formula, symmetry, functional, result
Rb4In2S5, P-1, r2SCAN+rVV10, stiffness matrix element C24 -3.8 GPa; stiffness matrix element C25 0.8 GPa; stiffness matrix element C26 -0.3 GPa; stiffness matrix element C34 3.3 GPa; stiffness matrix element C35 1.2 GPa; stiffness matrix element C36 -3.0 GPa
BaV13O18, P1, r2SCAN+U, stiffness matrix element C24 8.7 GPa; stiffness matrix element C25 -20.2 GPa; stiffness matrix element C26 8.6 GPa; stiffness matrix element C34 9.1 GPa; stiffness matrix element C35 14.6 GPa; stiffness matrix element C36 -11.2 GPa
Sb4O5Cl2, P2_1/c, r2SCAN+rVV10, stiffness matrix element C11 41.8 GPa; stiffness matrix element C12 25.8 GPa; stiffness matrix element C13 27.3 GPa; stiffness matrix element C22 80.4 GPa; stiffness matrix element C23 24.7 GPa; stiffness matrix element C33 84.7 GPa
LaZn2In2, I4/mmm, DFT (r2SCAN), stiffness matrix element C11 121 GPa; stiffness matrix element C12 32.9 GPa; stiffness matrix element C13 51.1 GPa; stiffness matrix element C33 119 GPa; stiffness matrix element C44 53.6 GPa; stiffness matrix element C66 46.7 GPa
C9H9NO2S, P-1, r2SCAN+rVV10, stiffness matrix element C44 7.2 GPa; stiffness matrix element C55 8.1 GPa; stiffness matrix element C66 6.6 GPa; stiffness matrix element C14 2.6 GPa; stiffness matrix element C15 -2.0 GPa; stiffness matrix element C16 0.0 GPa
CuMg2Co3O8, R3m, r2SCAN+U and HSE06, stiffness matrix element C11 335 GPa; stiffness matrix element C12 143 GPa; stiffness matrix element C13 119 GPa; stiffness matrix element C33 314 GPa; stiffness matrix element C44 43.4 GPa; stiffness matrix element C14 21.7 GPa
Pd8Si2P, C2/m, DFT (r2SCAN), stiffness matrix element C44 65.2 GPa; stiffness matrix element C55 35.9 GPa; stiffness matrix element C66 49.7 GPa; stiffness matrix element C15 -22.9 GPa; stiffness matrix element C25 16.0 GPa; stiffness matrix element C35 -0.4 GPa
Nb5Si3, I4/mcm, DFT (r2SCAN), stiffness matrix element C11 393 GPa; stiffness matrix element C12 124 GPa; stiffness matrix element C13 113 GPa; stiffness matrix element C33 330 GPa; stiffness matrix element C44 91.8 GPa; stiffness matrix element C66 133 GPa
Ca6ZrS8, Fm-3m, DFT (r2SCAN), stiffness matrix element C11 117 GPa; stiffness matrix element C12 23.4 GPa; stiffness matrix element C44 32.2 GPa
Cs2TiP4O13, P-1, DFT (r2SCAN), stiffness matrix element C11 82.8 GPa; stiffness matrix element C12 12.7 GPa; stiffness matrix element C13 19.2 GPa; stiffness matrix element C22 70.0 GPa; stiffness matrix element C23 5.5 GPa; stiffness matrix element C33 42.8 GPa
Ho2OsGe2, C2/m, DFT (r2SCAN), stiffness matrix element C44 59.0 GPa; stiffness matrix element C55 56.6 GPa; stiffness matrix element C66 75.7 GPa; stiffness matrix element C15 -9.6 GPa; stiffness matrix element C25 0.3 GPa; stiffness matrix element C35 16.0 GPa
Y3Pd7Ge4, C2/m, DFT (r2SCAN), stiffness matrix element C44 62.6 GPa; stiffness matrix element C55 41.4 GPa; stiffness matrix element C66 58.1 GPa; stiffness matrix element C15 -12.4 GPa; stiffness matrix element C25 -2.1 GPa; stiffness matrix element C35 8.1 GPa
SrBiGaO4, Cmcm, DFT (r2SCAN), stiffness matrix element C44 11.4 GPa; stiffness matrix element C55 27.8 GPa; stiffness matrix element C66 11.1 GPa
Sc5GeS4, I4/m, DFT (r2SCAN), stiffness matrix element C11 207 GPa; stiffness matrix element C12 51.8 GPa; stiffness matrix element C13 32.8 GPa; stiffness matrix element C33 238 GPa; stiffness matrix element C44 47.1 GPa; stiffness matrix element C66 63.8 GPa
WNi6Zn, P4/mmm, DFT (r2SCAN), stiffness matrix element C11 331 GPa; stiffness matrix element C12 178 GPa; stiffness matrix element C13 180 GPa; stiffness matrix element C33 311 GPa; stiffness matrix element C44 147 GPa; stiffness matrix element C66 147 GPa
Mg2RuZn, Imm2, DFT (r2SCAN), stiffness matrix element C11 136 GPa; stiffness matrix element C12 89.8 GPa; stiffness matrix element C13 84.6 GPa; stiffness matrix element C22 134 GPa; stiffness matrix element C23 34.4 GPa; stiffness matrix element C33 141 GPa
Cr2Ti4O11, P-1, r2SCAN+U, stiffness matrix element C24 21.8 GPa; stiffness matrix element C25 13.5 GPa; stiffness matrix element C26 3.3 GPa; stiffness matrix element C34 14.2 GPa; stiffness matrix element C35 2.0 GPa; stiffness matrix element C36 17.9 GPa
Ir3S8, R-3, DFT (r2SCAN), stiffness matrix element C11 252 GPa; stiffness matrix element C12 73.8 GPa; stiffness matrix element C13 66.9 GPa; stiffness matrix element C33 207 GPa; stiffness matrix element C44 102 GPa; stiffness matrix element C14 24.3 GPa
PdTi4Se8, R-3m, DFT (r2SCAN), stiffness matrix element C11 117 GPa; stiffness matrix element C12 33.3 GPa; stiffness matrix element C13 27.0 GPa; stiffness matrix element C33 58.3 GPa; stiffness matrix element C44 0.6 GPa; stiffness matrix element C14 0.0 GPa
Sr2Ca6Au, Fm-3m, DFT (r2SCAN), stiffness matrix element C11 22.0 GPa; stiffness matrix element C12 15.3 GPa; stiffness matrix element C44 12.8 GPa
C10H18O3, P-1, r2SCAN+rVV10, stiffness matrix element C45 -1.8 GPa; stiffness matrix element C46 0.6 GPa; stiffness matrix element C56 -1.2 GPa
YMn5Al7, Cm, DFT (r2SCAN), stiffness matrix element C11 194 GPa; stiffness matrix element C12 25.0 GPa; stiffness matrix element C13 52.6 GPa; stiffness matrix element C22 209 GPa; stiffness matrix element C23 30.9 GPa; stiffness matrix element C33 173 GPa
MgCr3O9, Cc, r2SCAN+U, stiffness matrix element C44 16.9 GPa; stiffness matrix element C55 23.4 GPa; stiffness matrix element C66 27.6 GPa; stiffness matrix element C15 -6.0 GPa; stiffness matrix element C25 -1.0 GPa; stiffness matrix element C35 -0.1 GPa
HgCd2Se3, Cc, r2SCAN+rVV10, stiffness matrix element C44 11.9 GPa; stiffness matrix element C55 11.9 GPa; stiffness matrix element C66 16.5 GPa; stiffness matrix element C15 6.3 GPa; stiffness matrix element C25 -6.4 GPa; stiffness matrix element C35 -0.1 GPa